DFT results

Within r2SCAN + SOC, free holes in LaYO2 (No. 166) (remark: The undoped crystal's own electrons and holes change the coefficient by 10 μV/K or more up to 10²⁰ per cm³ at 300 K, up to 10²¹ at 600 K and up to 10²¹ at 900 K, and the second set's often at heavier doping and lower temperature too. Those values, of which some even have their sign reversed, hang on the overlap, and on giving electrons and holes the same relaxation time. r2SCAN can close a real gap. HSE06 gives these bands no gap) is found to have a thermoelectric power at 600 K and a carrier density of 1e+18 cm⁻³ of -18 uV/K, a thermoelectric power at 600 K and a carrier density of 1e+19 cm⁻³ of -17 uV/K, a thermoelectric power at 600 K and a carrier density of 1e+20 cm⁻³ of -7 uV/K and a thermoelectric power at 600 K and a carrier density of 1e+21 cm⁻³ of 49 uV/K. Within HSE06 + SOC, mobile electrons in hexagonal Na3Sb (No. 194) is found to have a thermoelectric power at 600 K and a carrier density of 1e+18 cm⁻³ of -305 uV/K, a thermoelectric power at 600 K and a carrier density of 1e+19 cm⁻³ of -134 uV/K and a thermoelectric power at 600 K and a carrier density of 1e+20 cm⁻³ of -44 uV/K. Free holes in β-NaCaAlF6 was studied in HSE06 + SOC (remark: The holes are so heavy that they may hop rather than move in bands, which the calculation assumes), where its thermoelectric power at 600 K and a carrier density of 1e+18 cm⁻³ equals 896 uV/K, its thermoelectric power at 600 K and a carrier density of 1e+19 cm⁻³ equals 698 uV/K, its thermoelectric power at 600 K and a carrier density of 1e+20 cm⁻³ equals 500 uV/K and its thermoelectric power at 600 K and a carrier density of 1e+21 cm⁻³ equals 302 uV/K. Within r2SCAN + SOC, electrons in NaInSe2 (R-3m) is found to have a thermoelectric power at 600 K and a carrier density of 1e+18 cm⁻³ of -559 uV/K, a thermoelectric power at 600 K and a carrier density of 1e+19 cm⁻³ of -362 uV/K, a thermoelectric power at 600 K and a carrier density of 1e+20 cm⁻³ of -177 uV/K and a thermoelectric power at 600 K and a carrier density of 1e+21 cm⁻³ of -57 uV/K. Electrons in Ho2O2(CN2) (P-3m1) was studied in r2SCAN + SOC, where its thermoelectric power at 600 K and a carrier density of 1e+18 cm⁻³ equals -554 uV/K, its thermoelectric power at 600 K and a carrier density of 1e+19 cm⁻³ equals -357 uV/K, its thermoelectric power at 600 K and a carrier density of 1e+20 cm⁻³ equals -176 uV/K and its thermoelectric power at 600 K and a carrier density of 1e+21 cm⁻³ equals -82 uV/K. Free holes in half-Heusler TiNiSn was studied in r2SCAN + SOC (remark: The undoped crystal's own electrons and holes change the coefficient by 10 μV/K or more up to 10¹⁹ per cm³ at 600 K and up to 10²⁰ at 900 K, and the second set's often at heavier doping and lower temperature too. Those values, of which some even have their sign reversed, hang on the gap, and on giving electrons and holes the same relaxation time. HSE06 gives these bands a gap of 0.60 eV), where its thermoelectric power at 600 K and a carrier density of 1e+18 cm⁻³ equals 45 uV/K, its thermoelectric power at 600 K and a carrier density of 1e+19 cm⁻³ equals 481 uV/K, its thermoelectric power at 600 K and a carrier density of 1e+20 cm⁻³ equals 356 uV/K and its thermoelectric power at 600 K and a carrier density of 1e+21 cm⁻³ equals 167 uV/K. Within HSE06 + SOC, mobile electrons in PtGeSe (No. 29) is found to have a thermoelectric power at 600 K and a carrier density of 1e+18 cm⁻³ of -481 uV/K, a thermoelectric power at 600 K and a carrier density of 1e+19 cm⁻³ of -291 uV/K, a thermoelectric power at 600 K and a carrier density of 1e+20 cm⁻³ of -135 uV/K and a thermoelectric power at 600 K and a carrier density of 1e+21 cm⁻³ of -61 uV/K. Free holes in SrBe3O4 (No. 190) was studied in r2SCAN + SOC, where its thermoelectric power at 600 K and a carrier density of 1e+18 cm⁻³ equals 764 uV/K, its thermoelectric power at 600 K and a carrier density of 1e+19 cm⁻³ equals 565 uV/K, its thermoelectric power at 600 K and a carrier density of 1e+20 cm⁻³ equals 370 uV/K and its thermoelectric power at 600 K and a carrier density of 1e+21 cm⁻³ equals 189 uV/K.